1. tetragonal Cu2NiPd3 [No. 123]: PET-OMat-S (machine-learned potential) unit cell volume 80.81 Å³, number of atoms in the cell 6, volume per atom 13.47 Å³
2. CuAu-ordered AlGaAs2 [P-4m2]: GFN1-xTB (tight binding) unit cell volume 91.20 Å³, number of formula units Z 1, volume per atom 22.80 Å³
3. tetragonal InNi2Pd [No. 123]: MACE-MPA-0 (machine-learned potential) unit cell volume (Z = 1) 57.10 Å³
4. rhombohedral CuBr3 [No. 166]: PET-OMat-S (machine-learned potential) unit cell volume (hexagonal axes) 326.9 Å³, number of atoms in the cell 12